r2SCAN meta-GGA gives InSrBa3 (C2/m) a unit-cell volume of 1062 Å³ and a number of formula units Z of 4.
r2SCAN meta-GGA gives Ni2BaGe2 (Fmmm) a unit cell volume (20 atoms) of 405.9 Å³.
vdW-DF2 gives Bi2Te3 (bismuth telluride) (Pnma) a cell volume (Z = 4) of 838.4 Å³ and a volume per atom of 41.92 Å³.
r2SCAN meta-GGA gives Yb4SrO5 (R-3m) a unit cell volume (hexagonal axes) of 426.3 Å³, a number of formula units Z of 3 and a volume per atom of 14.21 Å³.